We ran HSE06 on ordered Ga₀.₇₅Al₀.₂₅P₀.₂₅As₀.₇₅ (space group No. 38) and found that its volume of the conventional unit cell is 356.6 Å³ and its number of atoms in the cell is 16.
We ran r2SCAN on Y₃Pt₄Si₄ (space group No. 71) and found that its cell volume is 388.5 Å³ and its number of formula units Z is 2.
When MgRhN (space group No. 131) is calculated with AM05, the unit cell volume is 78.70 Å³, the number of atoms in the cell is 6 and the volume per atom is 13.12 Å³.
We ran PBEsol on ScHfSbO₆ (space group No. 149) and found that its unit cell volume (Z = 1) is 108.6 Å³ and its volume per atom is 12.07 Å³.
We ran r2SCAN on Chevrel-phase YMo₆S₈ (space group No. 148) and found that its cell volume (hexagonal axes) is 819.0 Å³ and its number of atoms in the cell is 45.
We ran TM on CuPtAgAl (space group F-43m) and found that its conventional cell volume (16 atoms) is 230.2 Å³.
When VFeF₆ (space group No. 148) is calculated with HSE06, the unit cell volume (hexagonal axes) is 322.6 Å³ and the number of atoms in the cell is 24.
We ran HSE06 on Lu2Cr7N9 (space group P-3m1) and found that its volume of the conventional unit cell is 176.0 Å³, its number of atoms in the cell is 18 and its volume per atom is 9.780 Å³.